DFT-PBEsol gives In2B (P-1) a total magnetic moment of 0.00 μB per formula unit.
DFT-r2SCAN predicts that CaTh2Ti2N6 (I4/mmm) has a M_tot per f.u. of 0.00 μ_B.
DFT-r2SCAN predicts that BeNi4B (P6_222) has a magnetic moment of 0.00 μB/formula unit.
DFT-r2SCAN gives BaKP (F-43m) a net moment of 0.00 μB/formula unit.